Task: estimate the r2SCAN result for Zr2CuSi4 (space group Cmcm).
Answer: E_hull 6 meV per atom, cohesive energy per atom 5.45 eV per atom, total density of states (TDOS) at EF 0.27 per eV per atom, unrenormalized Sommerfeld coefficient γ0 4.48 mJ/(mol K²) and crystal density 5.31 g/cm³

Task: estimate the r2SCAN+rVV10 result for a-Y–Hf–Zr–Si–O (20.2 at.% Y, 7.3 at.% Hf, 7.3 at.% Zr, 1.8 at.% Si and 63.3 at.% O) (remark: a learned potential made the glass).
Answer: vibrational entropy (300 K) 2.47 k_B per atom and zero-point energy (ZPE) 64.8 meV per atom

Task: estimate the r2SCAN result for Sr2CaTeO6 (space group R-3).
Answer: heat capacity at constant volume (50 K) 44 J/(mol K), heat capacity at constant volume (100 K) 96 J/(mol K), heat capacity at constant volume (200 K) 163 J/(mol K), heat capacity at constant volume (298 K) 197 J/(mol K), heat capacity at constant volume (600 K) 233 J/(mol K) and heat capacity at constant volume (1000 K) 243 J/(mol K)

Task: estimate the r2SCAN result for Ca2Ni2In (space group Immm).
Answer: E_hull 51 meV per atom, cohesive energy per atom 3.43 eV per atom, total density of states (TDOS) at EF 0.70 per eV per atom, unrenormalized Sommerfeld coefficient γ0 8.30 mJ/(mol K²) and crystal density 4.99 g/cm³

Task: estimate the r2SCAN result for MnPd6Cu (space group Fm-3m).
Answer: E_hull 26 meV per atom, cohesive energy per atom 4.17 eV per atom, total density of states (TDOS) at EF 1.00 per eV per atom, unrenormalized Sommerfeld coefficient γ0 18.80 mJ/(mol K²) and crystal density 10.81 g/cm³

Q: What does a learned potential, harmonic, on a structure that the potential relaxed and DFT didn't give for Sr7Mg4Cd13As16 (space group P-3m1) (element: Cd)?
A: The upper edge divided by lower edge of the lowest-frequency gap in the phonon spectrum computed with a machine-learning force field (1 without a gap) is 1.08, the zero-point energy from a machine-learned potential is 24.7 meV per atom, the vibrational entropy at 298 K by a learned potential is 1600 J/(mol K) and the Cd-projected average phonon frequency ⟨ω⟩ (ML potential) is 94 cm⁻¹.

Task: estimate the r2SCAN result for SrLa3Ir8 (space group R3m).
Answer: E_hull 7 meV per atom, cohesive energy per atom 6.55 eV per atom, total density of states (TDOS) at EF 0.82 per eV per atom, unrenormalized Sommerfeld coefficient γ0 23.3 mJ/(mol K²), crystal density 14.84 g/cm³ and energy of formation including the spin-orbit interaction -0.671 eV per atom

Q: What does r2SCAN give for Hf3Fe2Zn3 (space group P-62m)?
A: The E_hull is 142 meV per atom, the cohesive energy per atom is 4.23 eV per atom, the total density of states (TDOS) at EF is 0.54 per eV per atom, the unrenormalized Sommerfeld coefficient γ0 is 10.24 mJ/(mol K²), the crystal density is 10.58 g/cm³ and the energy of formation including the spin-orbit interaction is -0.126 eV per atom.

Task: estimate the PBEsol+DMFT result for MgPt4Ni2Pd2 (space group Imm2).
Answer: electronic specific-heat coefficient γ 42.381 mJ/(mol K²)

Task: estimate the PBEsol+DMFT result for VMn2Si (space group P4/mmm) ((001)-plane biaxial strain: -1.5%).
Answer: electronic specific-heat coefficient γ 13.236 mJ/(mol K²)

Task: estimate the r2SCAN result for Na2PuTiSe4 (space group P2/m).
Answer: E_hull 40 meV per atom, cohesive energy per atom 4.08 eV per atom, total density of states (TDOS) at EF 0.19 per eV per atom, unrenormalized Sommerfeld coefficient γ0 3.68 mJ/(mol K²), crystal density 5.67 g/cm³ and energy of formation including the spin-orbit interaction -1.558 eV per atom

Q: What does r2SCAN give for Ca3CoC4 (space group C2/m)?
A: The E_hull is 84 meV per atom, the cohesive energy per atom is 5.33 eV per atom, the total density of states (TDOS) at EF is 0.17 per eV per atom, the unrenormalized Sommerfeld coefficient γ0 is 3.12 mJ/(mol K²) and the crystal density is 3.08 g/cm³.

Task: estimate the r2SCAN+rVV10 result for In2GaSe4 (space group I-42m).
Answer: E_hull 107 meV per atom, cohesive energy per atom 3.31 eV per atom, total density of states (TDOS) at EF 0.33 per eV per atom, unrenormalized Sommerfeld coefficient γ0 5.39 mJ/(mol K²) and crystal density 5.12 g/cm³

Q: What does PBEsol+DMFT give for a (110)-oriented slab of MgCo3Al2 (thickness t ≈ 8 Å)?
A: The electronic specific-heat coefficient γ is 41.370 mJ/(mol K²).

Q: What does r2SCAN give for LaIrGeSi (space group Cmcm)?
A: The E_hull is 0.0 meV per atom, the cohesive energy per atom is 5.91 eV per atom, the total density of states (TDOS) at EF is 0.45 per eV per atom, the unrenormalized Sommerfeld coefficient γ0 is 4.28 mJ/(mol K²), the crystal density is 8.93 g/cm³ and the energy of formation including the spin-orbit interaction is -1.007 eV per atom.

Task: estimate the r2SCAN result for NbNiZn (space group P6_3/mmc).
Answer: E_hull 23 meV per atom, cohesive energy per atom 4.41 eV per atom, total density of states (TDOS) at EF 0.32 per eV per atom, unrenormalized Sommerfeld coefficient γ0 2.31 mJ/(mol K²) and crystal density 8.77 g/cm³

Q: What does r2SCAN give for Pu2Au3Al4Si2 (space group Cmmm)?
A: The E_hull is 0.0 meV per atom, the cohesive energy per atom is 4.31 eV per atom, the total density of states (TDOS) at EF is 0.71 per eV per atom, the unrenormalized Sommerfeld coefficient γ0 is 18.3 mJ/(mol K²), the crystal density is 9.69 g/cm³ and the energy of formation including the spin-orbit interaction is -0.658 eV per atom.

Q: What does r2SCAN+rVV10, harmonic, at constant volume give for MgCdTe2 (space group P-4m2)?
A: The r²SCAN-calculated harmonic lattice heat capacity Cv at 298 K is 95.6 J/(mol K).

Q: What does r2SCAN give for Pd2Pt3Sb2 (space group C2/m)?
A: The E_hull is 105 meV per atom, the cohesive energy per atom is 4.59 eV per atom, the total density of states (TDOS) at EF is 0.40 per eV per atom, the unrenormalized Sommerfeld coefficient γ0 is 6.65 mJ/(mol K²), the crystal density is 13.79 g/cm³ and the energy of formation including the spin-orbit interaction is -0.224 eV per atom.

Task: estimate the r2SCAN, harmonic, at constant volume result for RbPO3 (space group C2/c).
Answer: r²SCAN-calculated harmonic lattice heat capacity Cv at 298 K 85.0 J/(mol K)

Task: estimate the r2SCAN+rVV10 result for Cs2HgNp3S8 (space group R3m).
Answer: E_hull 186 meV per atom, cohesive energy per atom 4.37 eV per atom, total density of states (TDOS) at EF 0.16 per eV per atom, unrenormalized Sommerfeld coefficient γ0 5.5 mJ/(mol K²), crystal density 5.15 g/cm³ and energy of formation including the spin-orbit interaction -1.399 eV per atom

Task: estimate the PBEsol+DMFT result for CrCo8 (space group I4/mmm).
Answer: electronic specific-heat coefficient γ 69.777 mJ/(mol K²)

Task: estimate the r2SCAN+rVV10 result for C16H18Cs2N4O12V2 (space group P-1).
Answer: heat capacity at constant volume (50 K) 151 J/(mol K), heat capacity at constant volume (100 K) 275 J/(mol K), heat capacity at constant volume (200 K) 464 J/(mol K), heat capacity at constant volume (298 K) 616 J/(mol K), heat capacity at constant volume (600 K) 918 J/(mol K) and heat capacity at constant volume (1000 K) 1102 J/(mol K)

Task: estimate the r2SCAN+D4, harmonic, at constant volume result for GeS2 (space group P42/nmc).
Answer: r²SCAN-calculated harmonic lattice heat capacity Cv at 298 K 65.4 J/(mol K)
When GeS2 (phase not stated) is measured, the heat capacity is 15.702 cal/(mol K) (298 K).